Computed values

When In5Ga2Sb7 in I-4m2, no. 119 is calculated with DFT-PBEsol, the volume of the conventional unit cell (Z = 2) is 919.5 Å³.

When IrAg2CuAl4 in P3m1, no. 156 is calculated with vdW-DF-C09, the volume of the conventional unit cell is 125.9 Å³, the number of formula units Z is 1 and the volume per atom is 15.74 Å³.

When GaAl3P3As in P3m1, no. 156 is calculated with r2SCAN+D3(BJ), the volume of the conventional unit cell is 167.1 Å³ and the number of formula units Z is 1.

When Ba3CaSr2Fe2O12 in P-4, no. 81 is calculated with PET-OMat-S (machine-learned potential), the volume of the conventional unit cell is 301.2 Å³ and the number of formula units Z is 1.